Computed values

formula; space group; system; theory; result
ZnTa2Ti2; Fmmm; (010) slab, 6.5 Å film; PBEsol+DMFT; Sommerfeld coefficient γ 20.950 mJ/(mol K²)
Al3RhSr; P4/nmm; -; r2SCAN; "energy above hull (E_hull) 70 meV per atom; E_coh 4.19 eV atom⁻¹; total density of states (TDOS) at EF 0.43 per eV per atom; bare linear specific-heat coefficient γb 5.10 mJ/(mol K²); theoretical density 4.35 g cm⁻³"
Rb3Co(CN)6 (rubidium cobalticyanide); P21/c; -; r2SCAN; "Cv(50 K) 107 J/(mol K); Cv(100 K) 174 J/(mol K); Cv(200 K) 254 J/(mol K); Cv(298 K) 296 J/(mol K); Cv(600 K) 341 J/(mol K); Cv(1000 K) 366 J/(mol K)"
HfZn2In; P4/mmm; -; r2SCAN; "energy above hull (E_hull) 0.0 meV per atom; E_coh 3.18 eV atom⁻¹; total density of states (TDOS) at EF 0.30 per eV per atom; bare linear specific-heat coefficient γb 2.84 mJ/(mol K²); theoretical density 9.93 g cm⁻³; heat of formation with spin-orbit effects included -0.251 eV atom⁻¹"
CoGa2TiO6; R3; -; r²SCAN+U; "50 K vibrational entropy 6 J/(mol K); 100 K vibrational entropy 33 J/(mol K); 200 K vibrational entropy 106 J/(mol K); 298 K vibrational entropy 173 J/(mol K); 600 K vibrational entropy 321 J/(mol K); 1000 K vibrational entropy 443 J/(mol K)"
Rh2Sr3Sb2; Pbcm; -; r²SCAN, harmonic; "r2SCAN phonon entropy Sph(298 K) 293.3 J/(mol K); highest zone-centre mode frequency from r²SCAN, neglecting LO–TO splitting 194 cm^-1; r2SCAN imaginary soft-mode frequency (most negative value, 0 if none) 0 cm^-1; r2SCAN frequency of the lowest optical mode at Γ (negative values denote imaginary frequencies) 45 cm^-1; mean phonon wavenumber at the r²SCAN level 114 cm^-1; zero-point energy (ZPE) calculated with r2SCAN 21.2 meV per atom"
Pd6AlGe; P4/mmm; -; r2SCAN; "energy above hull (E_hull) 69 meV per atom; E_coh 4.49 eV atom⁻¹; total density of states (TDOS) at EF 0.69 per eV per atom; bare linear specific-heat coefficient γb 12.96 mJ/(mol K²); theoretical density 10.46 g cm⁻³"
Al2La6GeS14; P3; -; r2SCAN; "50 K vibrational entropy 71 J/(mol K); 100 K vibrational entropy 225 J/(mol K); 200 K vibrational entropy 501 J/(mol K); 298 K vibrational entropy 702 J/(mol K); 600 K vibrational entropy 1081 J/(mol K); 1000 K vibrational entropy 1371 J/(mol K)"
AuTiHf; P4/nmm; -; r2SCAN; "energy above hull (E_hull) 75 meV per atom; E_coh 5.20 eV atom⁻¹; total density of states (TDOS) at EF 0.53 per eV per atom; bare linear specific-heat coefficient γb 3.72 mJ/(mol K²); theoretical density 12.52 g cm⁻³; heat of formation with spin-orbit effects included -0.399 eV atom⁻¹"
Si7C; P-43m; -; r2SCAN; "50 K vibrational entropy 4.0 J/(mol K); 100 K vibrational entropy 24.8 J/(mol K); 200 K vibrational entropy 80.0 J/(mol K); 298 K vibrational entropy 133.6 J/(mol K); 600 K vibrational entropy 252.8 J/(mol K); 1000 K vibrational entropy 349.6 J/(mol K)"
ZrGeSe3S; Cmc21; -; r²SCAN+rVV10; "Cv(50 K) 42.6 J/(mol K); Cv(100 K) 91.8 J/(mol K); Cv(200 K) 128.4 J/(mol K); Cv(298 K) 139.2 J/(mol K); Cv(600 K) 147.0 J/(mol K); Cv(1000 K) 148.8 J/(mol K)"
Zr4Cu3P8; P-4m2; -; r2SCAN; "energy above hull (E_hull) 25 meV per atom; E_coh 5.01 eV atom⁻¹; total density of states (TDOS) at EF 0.26 per eV per atom; bare linear specific-heat coefficient γb 9.0 mJ/(mol K²); theoretical density 5.66 g cm⁻³"
Au2Al (Al → In substitution at 3 of 8 Al sites); -; -; r2SCAN; "volume change vs. the unreacted elements -4.21 %; formation enthalpy -0.240 eV/atom; ΔE vs. competing phases 0.030 eV/atom"
CdNi4Li; F-43m; -; r2SCAN; "energy above hull (E_hull) 86 meV per atom; E_coh 3.54 eV atom⁻¹; total density of states (TDOS) at EF 0.61 per eV per atom; bare linear specific-heat coefficient γb 8.64 mJ/(mol K²); theoretical density 7.77 g cm⁻³"
SrTa3Au; Pmma; -; PET-MAD, harmonic, at constant volume, on a structure that the potential relaxed and DFT didn't; lattice specific heat Cv at 298 K (harmonic phonons, ML potential) 122.0 J/(mol K)
Pd6Cu2AgZn3; P-1; -; PBEsol+DMFT; Sommerfeld coefficient γ 9.29 mJ/(mol K²)
Mg3IrPt2In3; P-62m; -; r2SCAN; "energy above hull (E_hull) 57 meV per atom; E_coh 3.97 eV atom⁻¹; total density of states (TDOS) at EF 0.34 per eV per atom; bare linear specific-heat coefficient γb 7.20 mJ/(mol K²); theoretical density 9.99 g cm⁻³; heat of formation with spin-orbit effects included -0.521 eV atom⁻¹"
LuEuSe2; R-3m; -; r2SCAN; "energy above hull (E_hull) 0.0 meV per atom; E_coh 4.97 eV atom⁻¹; total density of states (TDOS) at EF 0.37 per eV per atom; bare linear specific-heat coefficient γb 3.52 mJ/(mol K²); theoretical density 8.11 g cm⁻³"
Zn11CuY; C2/m; -; r2SCAN; "energy above hull (E_hull) 9 meV per atom; E_coh 2.09 eV atom⁻¹; total density of states (TDOS) at EF 0.23 per eV per atom; bare linear specific-heat coefficient γb 7.2 mJ/(mol K²); theoretical density 7.49 g cm⁻³"
SrRuN3; P2/m; -; r2SCAN; "Cv(50 K) 21.0 J/(mol K); Cv(100 K) 48.5 J/(mol K); Cv(200 K) 79.5 J/(mol K); Cv(298 K) 94.5 J/(mol K); Cv(600 K) 112.5 J/(mol K); Cv(1000 K) 119.5 J/(mol K)"
CdMgTe2; P-4m2; -; r²SCAN+rVV10; "50 K vibrational entropy 34.8 J/(mol K); 100 K vibrational entropy 76.0 J/(mol K); 200 K vibrational entropy 133.6 J/(mol K); 298 K vibrational entropy 170.8 J/(mol K); 600 K vibrational entropy 238.8 J/(mol K); 1000 K vibrational entropy 289.6 J/(mol K)"
NiUP2; I4/mmm; -; r2SCAN; "energy above hull (E_hull) 43 meV per atom; E_coh 5.15 eV atom⁻¹; total density of states (TDOS) at EF 0.50 per eV per atom; bare linear specific-heat coefficient γb 4.68 mJ/(mol K²); theoretical density 9.20 g cm⁻³; heat of formation with spin-orbit effects included -0.938 eV atom⁻¹"
Au2Nb3; I4/mmm; -; r2SCAN; "energy above hull (E_hull) 57 meV per atom; E_coh 5.36 eV atom⁻¹; total density of states (TDOS) at EF 0.58 per eV per atom; bare linear specific-heat coefficient γb 6.85 mJ/(mol K²); theoretical density 12.74 g cm⁻³; heat of formation with spin-orbit effects included -0.168 eV atom⁻¹"
AgRhLa; Pmma; -; r2SCAN; "energy above hull (E_hull) 93 meV per atom; E_coh 4.54 eV atom⁻¹; total density of states (TDOS) at EF 0.56 per eV per atom; bare linear specific-heat coefficient γb 3.93 mJ/(mol K²); theoretical density 8.21 g cm⁻³"